Computed values

## La2GeSi (space group Amm2)
GGA-PBEsol results
DOS near E_F (about ±0.2 eV): 0.889 states/eV per atom
average Fermi velocity: 3.074 10⁵ m/s
isotropic shear modulus μ (Hill approximation): 40.11 GPa
VRH Young's modulus: 100.9 GPa
direction-averaged Drude plasma frequency: 3.305 eV
⟨ρλ⟩ (orientational average): 16.66 10⁻¹⁶ Ω m²

## cubic perovskite CaVO₃
LDA results
DOS near E_F (about ±0.2 eV): 0.306 states/eV per atom
spin polarization near the Fermi level: 5.53 %

## Ni₄ZnCuAl₂ (space group Cmmm)
HSE results
DOS near E_F (about ±0.2 eV): 0.254 states/eV per atom
isotropic shear modulus μ (Hill approximation): 83.72 GPa
VRH Young's modulus: 215.5 GPa
Poisson's ratio (Voigt–Reuss–Hill average): 0.287
speed of sound (longitudinal, polycrystalline): 6.111 km/s
aggregate shear-wave velocity V_S: 3.340 km/s

## Zr₂Al₃ (space group Fdd2), -1% biaxial strain in the (001) plane
GGA-PBEsol results
DOS near E_F (about ±0.2 eV): 0.558 states/eV per atom
strain-induced change in total energy: 2.777 meV per atom
mean in-plane stress (negative in compression): -2.541 GPa

## Pd₃IrGeSi₃ (space group R3)
N12 results
DOS near E_F (about ±0.2 eV): 0.353 states/eV per atom

## SnSi5 (space group P3m1), on the lattice of GeSi5
LDA results
DOS near E_F (about ±0.2 eV): 0.122 states/eV per atom

## chromium diboride (space group R3̄m), -2.4% biaxial strain in the (10-10) plane
r²SCAN results
DOS near E_F (about ±0.2 eV): 0.356 states/eV per atom
strain-induced change in total energy: 22.17 meV per atom
mean in-plane stress (negative in compression): -19.72 GPa

## PtRh₂ (space group I4/mmm)
AM05 results
DOS near E_F (about ±0.2 eV): 1.643 states/eV per atom
average Fermi velocity: 4.098 10⁵ m/s

## ScAgSn2 (space group P4/mmm)
rMS-RPBEl results
DOS near E_F (about ±0.2 eV): 0.484 states/eV per atom

## NbRh (space group P4/mmm), +1.6% biaxial strain in the (100) plane
BEEF-vdW results
DOS near E_F (about ±0.2 eV): 0.900 states/eV per atom
average Fermi velocity: 5.724 10⁵ m/s
strain-induced change in total energy: 9.230 meV per atom
mean in-plane stress (negative in compression): 6.139 GPa

## D022 Pd₃In, +2% biaxial strain in the (110) plane, other dimensions held
LDA results
DOS near E_F (about ±0.2 eV): 0.458 states/eV per atom
average Fermi velocity: 5.806 10⁵ m/s
strain-induced change in total energy: 14.76 meV per atom
mean in-plane stress (negative in compression): 7.389 GPa

## IrZn2Ge, (0001) film, about 8 Å thick (on the ordered crystal's own axes)
LDA results
DOS near E_F (about ±0.2 eV): 0.229 states/eV per atom

## W₂IrRh (space group P4/mmm)
r2SCAN+SOC results
DOS near E_F (about ±0.2 eV): 0.432 states/eV per atom
average Fermi velocity: 7.148 10⁵ m/s

## Zr₄Pd₅In (space group P4/mmm), +1% uniaxial strain along [110]
HSE results
DOS near E_F (about ±0.2 eV): 0.661 states/eV per atom
strain-induced change in total energy: 0.522 meV per atom
σ (uniaxial, tension positive): 1.040 GPa

## Ta₅Mo₃ (space group Im3̄m)
r2SCAN-L results
DOS near E_F (about ±0.2 eV): 1.030 states/eV per atom

## Sr₂MgAl (space group R3m), on the lattice of Sr2MgZn
HSE results
DOS near E_F (about ±0.2 eV): 0.760 states/eV per atom
average Fermi velocity: 4.121 10⁵ m/s

## Nb₂W₂C₃ (space group Imm2)
HSE results
DOS near E_F (about ±0.2 eV): 0.333 states/eV per atom

## PbGe₅Si₂ (space group Pmm2)
SCAN results
DOS near E_F (about ±0.2 eV): 0.021 states/eV per atom

## SrPt₃Al₂ (space group P6/mmm)
HSE results
DOS near E_F (about ±0.2 eV): 0.247 states/eV per atom

## Zr4NbN4 (space group I4/m)
GGA-PBEsol results
DOS near E_F (about ±0.2 eV): 0.343 states/eV per atom

## niobium hemicarbide (space group P3̄m1), -3.6% uniaxial strain along [0001], other dimensions held
HSE results
DOS near E_F (about ±0.2 eV): 0.245 states/eV per atom
average Fermi velocity: 4.168 10⁵ m/s
strain-induced change in total energy: 27.23 meV per atom
σ (uniaxial, tension positive): -18.88 GPa

## iron disilicide (space group P4/mmm)
SG4 results
DOS near E_F (about ±0.2 eV): 0.397 states/eV per atom
average Fermi velocity: 2.540 10⁵ m/s

## PdPt₃Zn₄ (space group P4/mmm), on the lattice of PdAu3Zn4
HSE results
DOS near E_F (about ±0.2 eV): 0.395 states/eV per atom

## LaY₂Sn (space group P4/mmm)
r²SCAN results
DOS near E_F (about ±0.2 eV): 1.246 states/eV per atom
direction-averaged Drude plasma frequency: 4.071 eV
ħω_p,ab: 4.505 eV
intraband plasma frequency ω_p (E ∥ c): 3.021 eV
⟨ρλ⟩ (orientational average): 12.51 10⁻¹⁶ Ω m²
basal-plane ρλ: 10.43 10⁻¹⁶ Ω m²

## LaGa₃Al (100) surface (space group I4mm), 11.2 Å film
HSEsol results
DOS near E_F (about ±0.2 eV): 0.266 states/eV per atom

## Pb2Ge3C (space group Imm2), on the lattice of Sn2Ge3C
GGA-PBEsol results
remark: doubtful
DOS near E_F (about ±0.2 eV): 0.198 states/eV per atom

## AuGa₂ (111) surface (space group Fm3̄m), 7.0 Å film
GGA-PBEsol results
DOS near E_F (about ±0.2 eV): 0.423 states/eV per atom

## TiMoCo₃Pt₃ (space group P4̄m2)
GGA-PBEsol results
DOS near E_F (about ±0.2 eV): 0.952 states/eV per atom
spin polarization near the Fermi level: -41.53 %
maximum spin magnetic moment on a single atom: 1.363 μB

## Ba₂CoNaN (space group P4/mmm)
HSE results
DOS near E_F (about ±0.2 eV): 0.390 states/eV per atom
isotropic shear modulus μ (Hill approximation): 24.10 GPa
VRH Young's modulus: 61.28 GPa
C11: 79.39 GPa
C12: 8.28 GPa
C13: 16.40 GPa

## Y₂SbO₂ (space group I4/mmm)
WC results
DOS near E_F (about ±0.2 eV): 0.134 states/eV per atom

## SrGe2 (space group I41/amd)
vdW-DF2 results
DOS near E_F (about ±0.2 eV): 0.473 states/eV per atom

## L12 Ni₃Sn (space group Pm3̄m)
HSEsol results
remark: doubtful: the average over energy may be far from the value at the Fermi level itself, and can even change the other way
DOS near E_F (about ±0.2 eV): 0.374 states/eV per atom